Calculated properties

At the DFT (r2SCAN) level, MgRuIn4 (I4/mcm) shows a wavelength (dip in reflectance) of 610 nm and a reflectance (dip in reflectance) of 49 %.